Computed values

Cs2MnCrS4 (cesium manganese chromium sulfide) in C2, #5 by r2SCAN meta-GGA -> conventional cell volume (Z = 2) 505.4 Å³